Simulation summary

With derived from G0W0 from HSE06, we obtain for Rb3 S4 V1 [I-43m] a G0W0 correction to the HSE06 band gap of 0.85 eV.